First-principles data

Calculations on NaLiFeCl4 (Imma) with r²SCAN+U yield a c-axis hole mass m_h,c of 20 m₀, an a-axis hole effective mass of 46 m₀ and a hole effective mass along the b axis of 46 m₀.
Calculations on Ti2V2O7 (P1) with r²SCAN+U yield an effective hole mass along a direction tilted 15° from the normal to the a–b plane of 2.1 m₀, a hole mass m_h at 17° off the b-axis of 5.2 m₀ and a hole effective mass m_h* at 13° from the (100) normal of 16 m₀.
Calculations on Cs2K3NaCl6 (C2/m) with r²SCAN+rVV10 yield a hole effective mass along the b axis of 11 m₀, an effective hole mass along a direction tilted 18° from the normal to the a–b plane of 13 m₀ and a hole effective mass m_h* at 18° from [100] of 18 m₀.
With r²SCAN+U+rVV10, we obtain for InCrSbF6 (P1) a hole mass 17° off [101] of 1.8 m₀, a hole mass 16° off [11−1] of 4.1 m₀ and a m_h* (19° from b*) of 12 m₀.
Calculations on Tl3Pr2PmS6 (C2/m) with r²SCAN+rVV10 yield a m_h* (⊥ ab plane) of 0.23 m₀, a hole effective mass along the b axis of 0.49 m₀ and an a-axis hole effective mass of 0.49 m₀.
Calculations on Rb3Ca2H7 (I4/mmm) with r2SCAN yield a basal-plane hole effective mass of 2.6 m₀ and a c-axis hole mass m_h,c of 5.7 m₀.
With r2SCAN, we obtain for RbIn5S8 (C2/m) a hole effective mass at 21° from the c axis of 0.64 m₀, a hole effective mass along the b axis of 1.5 m₀ and a hole mass 6° off [101] of 4.7 m₀.
With r2SCAN, we obtain for Li6ZnO4 (P4_2/nmc) a basal-plane hole effective mass of 3.1 m₀ and a c-axis hole mass m_h,c of 4.8 m₀.
With r²SCAN+rVV10, we obtain for C16H40As2N2Se6 (P-1) a hole effective mass m_h* at 8° from [100] of 20 m₀.
Calculations on RaMn2Sb2 (I4/mmm) with r²SCAN+rVV10 yield a basal-plane hole effective mass of 1.8 m₀ and a c-axis hole mass m_h,c of 0.41 m₀.
With r2SCAN, we obtain for ScNb(PO4)2(SO4) (Cc) a c-axis hole mass m_h,c of 2.1 m₀, a hole effective mass along the b axis of 10 m₀ and a hole effective mass perpendicular to the bc plane of 26 m₀.
With r²SCAN+rVV10, we obtain for ScPoI (Pmmn) an a-axis hole effective mass of 0.17 m₀ and a hole effective mass along the b axis of 0.40 m₀.